Simulation summary

revTPSS run on corundum-type Ti2O3 (R-3c) finished: volume of the conventional unit cell (hexagonal axes, 30 atoms) = 311.1 Å³
vdW-DF2 run on RuAu2O5 (#107) finished: volume of the conventional unit cell (Z = 2) = 265.0 Å³
DFT (r2SCAN) run on Ag5SbS4 (#36) finished: volume of the conventional unit cell (Z = 4) = 850.0 Å³
DFT-PBEsol run on BeHgZn2Te4 (#121) finished: volume of the conventional unit cell = 892.6 Å³, number of formula units Z = 4
DFT (r2SCAN) run on W3TiSi5 (#8) finished: volume of the conventional unit cell (18 atoms) = 251.6 Å³
r2SCAN+rVV10 run on ThCr2Si2-type YIr2Si2 finished: volume of the conventional unit cell = 162.7 Å³, number of atoms in the cell = 10, volume per atom = 16.27 Å³
SCAN+rVV10 run on AgIn (P63/mmc) finished: volume of the conventional unit cell (4 atoms) = 88.68 Å³
r2SCAN+rVV10 run on Tl5S2Br (I4/mcm) finished: volume of the conventional unit cell = 916.8 Å³, number of atoms in the cell = 32, volume per atom = 28.65 Å³
PET-OMat-S (machine-learned potential) run on AuCoIn2Sn6 (C2) finished: volume of the conventional unit cell = 487.3 Å³, number of formula units Z = 2, volume per atom = 24.36 Å³
hybrid DFT (HSE06) run on ordered Cs0.5K0.5Br (#166) finished: volume of the conventional unit cell (hexagonal axes, 12 atoms) = 516.1 Å³, volume per atom = 43.01 Å³
DFT (r2SCAN) run on LiGaSiS4 (#82) finished: volume of the conventional unit cell = 298.3 Å³, number of formula units Z = 2
PET-MAD-S 1.6 (machine-learned potential) run on CaZnGeSb2 (#187) finished: volume of the conventional unit cell = 288.0 Å³, number of formula units Z = 2, volume per atom = 28.80 Å³
r2SCAN+rVV10 run on CsPbInSe3 (#63) finished: volume of the conventional unit cell = 815.8 Å³, number of formula units Z = 4
DFT (r2SCAN) run on V2RuB2 (#65) finished: volume of the conventional unit cell (Z = 2) = 99.20 Å³, volume per atom = 9.920 Å³
r2SCAN+rVV10 run on As2Te3 (#14) finished: volume of the conventional unit cell (Z = 4) = 617.0 Å³, volume per atom = 30.85 Å³
hybrid DFT (HSE06) run on Hg4SSe3 (Pm) finished: volume of the conventional unit cell = 229.6 Å³, number of formula units Z = 1
DFT (r2SCAN) run on Mn2Rh9Zn (#123) finished: volume of the conventional unit cell = 164.2 Å³, number of formula units Z = 1
DFT (LDA) run on Cd3Zn2S4Se (R3m) finished: volume of the conventional unit cell (hexagonal axes) = 677.3 Å³, number of atoms in the cell = 30, volume per atom = 22.58 Å³
GFN1-xTB (tight binding) run on zinc-blende SiGe (F-43m) finished: volume of the conventional unit cell (8 atoms) = 185.1 Å³, volume per atom = 23.14 Å³
DFT (r2SCAN) run on SnSi3 (#44) finished: volume of the conventional unit cell = 374.2 Å³, number of formula units Z = 4, volume per atom = 23.39 Å³
DFT-PBEsol run on InSb2Se4Br (#12) finished: volume of the conventional unit cell (Z = 4) = 861.4 Å³
PET-OMat-S (machine-learned potential) run on alpha-cristobalite-like CO2 (#92) finished: volume of the conventional unit cell = 93.92 Å³, number of formula units Z = 4, volume per atom = 7.827 Å³
r2SCAN+rVV10 run on SrBi5 (#65) finished: volume of the conventional unit cell = 381.5 Å³, number of formula units Z = 2
GFN1-xTB (tight binding) run on AlAs finished: volume of the conventional unit cell = 173.7 Å³, number of formula units Z = 4, volume per atom = 21.71 Å³
HISS run on ZrPd3Si2 (P6/mmm) finished: volume of the conventional unit cell = 94.96 Å³, number of atoms in the cell = 6
DFT-PBEsol run on Y4ZnAs4O (#215) finished: volume of the conventional unit cell = 214.7 Å³, number of atoms in the cell = 10
r2SCAN+U run on K2WTcO6 (#225) finished: volume of the conventional unit cell (Z = 4) = 484.0 Å³
DFT (r2SCAN) run on ThRhH5 (Pmc21) finished: volume of the conventional unit cell = 132.0 Å³, number of formula units Z = 2
DFT (r2SCAN) run on Cu4Ti7S16 (R3m) finished: volume of the conventional unit cell (hexagonal axes) = 1484 Å³, number of formula units Z = 3
r2SCAN+rVV10 run on CsTl3Cd6Te8 (#164) finished: volume of the conventional unit cell = 625.9 Å³, number of atoms in the cell = 18
DFT (r2SCAN) run on CaLa2GeO6 (#148) finished: volume of the conventional unit cell (hexagonal axes) = 395.1 Å³, number of atoms in the cell = 30, volume per atom = 13.17 Å³
rev-vdW-DF2 run on ZrS3 (P21/m) finished: volume of the conventional unit cell (8 atoms) = 165.7 Å³, volume per atom = 20.71 Å³